DFT results

Calculations on Tm<sub>6</sub>AuSiN<sub>2</sub> [Fm-3m, no. 225] with PBEsol, harmonic yield a lowest non-acoustic phonon frequency at Γ using the PBEsol functional (negative values denote imaginary modes) of -41 cm^-1, a highest zone-centre vibrational frequency in PBEsol neglecting LO–TO splitting of 494 cm^-1, a PBEsol-calculated frequency of the lowest-lying cell-doubling phonon (negative for an unstable mode) of -38 cm^-1, a GGA-PBEsol frequency of the leading phonon instability (negative, 0 if absent) of -41 cm^-1 and a maximum phonon frequency (PBEsol) of 519 cm^-1. With PBE+D3(BJ), we obtain for a two-dimensional structure of CdCl<sub>2</sub> (parallel bilayer, Cl-on-Cd stacking) a calculated smallest direct gap of 3.765 eV. Calculations on Zr<sub>3</sub>NbN<sub>4</sub> [Cmmm, no. 65] with r²SCAN yield a density of electronic states g(E) within roughly 0.2 eV on either side of the Fermi level of 0.380 states/eV per atom. Calculations on ordered Ga<sub>0.5</sub>Al<sub>0.5</sub>Sb [Cm, no. 8] with LDA (remark: doubtful: it includes the strain energy of another functional's geometry) yield a ΔE<sub>f</sub> of -0.17 eV per atom. Calculations on SrWSe<sub>4</sub> [I4<sub>1</sub>/a, no. 88] with HSE06@PBE yield a calculated smallest direct gap of 1.480 eV. Calculations on Li2TaO2 [C2/m] with GGA-PBEsol yield a ρ<sub>calc</sub> of 8.409 g/cm^3, an average nearest-neighbor distance of 1.904 Å, an a-axis length of 5.078 Å, a lattice parameter b of 2.920 Å, a cell length c of 6.042 Å and an interaxial angle β in the conventional cell of 90.06 deg. With HSE06, on the structure from r²SCAN+rVV10, we obtain for Zn<sub>3</sub>BeTe<sub>4</sub> [I-42m, no. 121] an electronic contribution to the relative permittivity at the HSE06 level of 7.23. Calculations on ordered Hf<sub>0.5</sub>Zr<sub>0.5</sub>V<sub>2</sub> [F-43m, no. 216] (superlattice with a 1 + 1 repeat) with SCAN (remark: doubtful: it includes the strain energy of another functional's geometry) yield a ΔE<sub>f</sub> of 0.05 eV per atom. Calculations on Ba<sub>2</sub>CdAs<sub>2</sub> [Cmc2<sub>1</sub>, no. 36] with r²SCANh yield a calculated energy band gap of 1.18 eV. Calculations on trigonal S1 Se1 Te1 Zn3 [P3m1, No. 156] with PW91 yield a hole effective mass (harmonic mean over directions) of 0.205 m_0, a Hill-averaged shear modulus G<sub>H</sub> of 22.91 GPa, a Hill Young's modulus E<sub>H</sub> of 60.41 GPa, a second-order elastic constant C<sub>11</sub> of 91.18 GPa and a second-order elastic constant C<sub>12</sub> of 39.36 GPa. Calculations on B2 RhAl [Pm-3m] (-1% uniaxial strain along [111]) with GGA-PBEsol yield an intrinsic resistivity at 300 K of 4.3 μΩ-cm. With r²SCAN, we obtain for ordered Ga<sub>0.5</sub>In<sub>0.5</sub>N [R-3m, no. 166] a hole effective mass (harmonic mean over directions) of 0.607 m_0.